ScFe2B2 [Cmmm] by r²SCAN -> density 5.63 g/cm³, energy above competing phases 261 meV/atom, cohesive energy 5.43 eV/atom, states at Fermi level 0.44 per eV per atom
SrAsH [R3m, rhombohedral] by PBEsol+D3 -> calculated smallest direct gap 1.525 eV
SnGaYAl [Pmmm, orthorhombic] by GGA-PBEsol -> mean Fermi velocity 7.009 10⁵ m/s, shear modulus (Hill average) 38.05 GPa, Young's modulus (Hill average) 97.06 GPa, Drude plasma energy (mean over directions) 5.791 eV, resistivity times mean free path, ρλ (mean over directions) 14.04 10⁻¹⁶ Ω m², Poisson's ratio (Hill average) 0.276
Sn6V6Dy [P6/mmm, hexagonal] by r²SCAN -> states at the Fermi level 0.31 per eV per atom
Pt4MgLa2Si3 [P-4m2, tetragonal] by r²SCAN -> states at the Fermi level per eV per atom of its element (La 5d) 0.59, states at the Fermi level per eV per atom of its element (La 4f) 0.070, states at the Fermi level per eV per atom of its element (Pt 5d) 0.26, states at the Fermi level per eV per atom of its element (Si 3p) 0.34
TiNbV [P4/nmm] by r²SCAN -> permittivity at 633 nm (ε1) -5.9, permittivity at 633 nm (ε2) 23
Sn2Rh2Sr [I4/mmm, tetragonal] by r²SCAN -> mean Bader basin volume (Sr) 19.5 Å³, mean Bader basin volume (Rh) 22.5 Å³, mean Bader basin volume (Sn) 24.5 Å³
NbTaO4 [P2/c, monoclinic] by r²SCAN -> mean Bader charge (Ta) 2.97 e, mean Bader charge (Nb) 2.11 e, mean Bader charge (O) -1.27 e
Ti2NbHf2C5 [R-3m, rhombohedral], vanadium dopant on a Ti site, 1 out of 8 by PET-OMAD-S (machine-learned potential) -> substitution energy 1.02 eV
AlGaNb4 [P4/mcc, tetragonal] by r²SCAN -> unscreened plasma energy of free electrons 3.70 eV, least unscreened plasma energy over polarisations 3.38 eV, lowest plasmon 19.13 eV, sunlight absorbed by an opaque piece 41 %, daylight through a 10 nm film 17 %, width of hyperbolic range 0.00 eV
Hf4TeSe3 [C2, monoclinic] by HSE -> volume 20.3 Å³/atom
(310) K3O3N surface [I4cm, tetragonal], terminated by K over K2O2 and, on the other side, terminated by O over K, O and 2 N by r²SCAN -> mean surface energy 0.32 J/m², mean tensile surface stress averaged over directions 0.2 N/m